Calculated properties

When tetragonal RbLi2SbS4 [I-42m] is calculated with r²SCAN+rVV10, the E_above_hull is 4 meV/atom, the cohesive energy is 3.41 eV/atom, the D_calc is 2.95 g cm⁻³ and the ΔH_f (incl. SOC) is -1.014 eV/atom.

We ran r²SCAN+U on Tl2CuNp3O12 [P-1] and found that its E_above_hull is 74 meV/atom, its D_calc is 7.13 g cm⁻³ and its ΔH_f (incl. SOC) is -2.326 eV/atom.

When monoclinic Na2In2IrO6 [C2/m] is calculated with r²SCAN, the E_above_hull is 74 meV/atom, the cohesive energy is 4.38 eV/atom, the D_calc is 6.48 g cm⁻³ and the ΔH_f (incl. SOC) is -1.562 eV/atom.

When trigonal RbBiNiBr6 [P312] is calculated with r²SCAN+U+rVV10, the E_above_hull is 50 meV/atom, the D_calc is 4.37 g cm⁻³ and the ΔH_f (incl. SOC) is -0.960 eV/atom.

When triclinic Rb2WAs2O9 [P-1] is calculated with r²SCAN, the E_above_hull is 0.0 meV/atom, the cohesive energy is 4.78 eV/atom, the D_calc is 4.59 g cm⁻³ and the ΔH_f (incl. SOC) is -1.868 eV/atom.

We ran r²SCAN+rVV10 on C32H26F10N2O4 [P-1] and found that its E_above_hull is 306 meV/atom, its cohesive energy is 4.98 eV/atom and its D_calc is 1.62 g cm⁻³.

When monoclinic Tl2AcPuS4 [P2/m] is calculated with r²SCAN+rVV10, the E_above_hull is 37 meV/atom, the cohesive energy is 4.67 eV/atom, the D_calc is 7.24 g cm⁻³ and the ΔH_f (incl. SOC) is -1.554 eV/atom.

When TlMn2InCl6 [C2/c] is calculated with r²SCAN+U+rVV10, the E_above_hull is 100 meV/atom, the D_calc is 3.73 g cm⁻³ and the ΔH_f (incl. SOC) is -1.306 eV/atom.

When C10H14N4O2 [Cc] is calculated with r²SCAN+rVV10, the E_above_hull is 237 meV/atom, the cohesive energy is 4.64 eV/atom and the D_calc is 1.48 g cm⁻³.

When monoclinic CuZnP4O12 [C2/c] is calculated with r²SCAN+U, the E_above_hull is 7 meV/atom and the D_calc is 3.50 g cm⁻³.

When Rb2AcPuTe4 [P2/m] is calculated with r²SCAN+rVV10, the E_above_hull is 7 meV/atom, the cohesive energy is 4.00 eV/atom and the D_calc is 5.86 g cm⁻³.

We ran r²SCAN+rVV10 on tetragonal (NH4)4HgBr6 [P4/mnc] and found that its E_above_hull is 3 meV/atom, its cohesive energy is 3.04 eV/atom, its D_calc is 3.50 g cm⁻³ and its ΔH_f (incl. SOC) is -0.589 eV/atom.